Simulation summary

compound & space group & theory & result \\
\hline
monoclinic SmNaP2S6 & P2_1/c, #14 & HSE06+D3 & unit cell volume 827.6 Å³; number of atoms in the cell 40 \\
hexagonal BeFe6Si & P-6m2, #187 & r²SCAN & unit cell volume (Z = 1) 88.88 Å³ \\
tetragonal BiAsS4 & P4/n, #85 & HSE06+D3 & unit cell volume (12 atoms) 278.0 Å³ \\
CoPt7 & Fm-3m & r²SCAN & unit cell volume 478.4 Å³; number of atoms in the cell 32 \\
cubic BiLa3N & Pm-3m, #221 & r2SCAN+rVV10 & unit cell volume (Z = 1) 132.1 Å³; volume per atom 26.41 Å³ \\
tetragonal Al4GaSb5 & I-4m2, #119 & GGA-PBEsol & unit cell volume 583.9 Å³; number of formula units Z 2 \\
RbNaZnO2 & I4mm & SevenNet-l3i5 (machine-learned potential) & unit cell volume (Z = 2) 207.3 Å³ \\
Ta2W3Nb2 & R-3m & BEEF-vdW & unit cell volume (hexagonal axes) 361.2 Å³; number of formula units Z 3 \\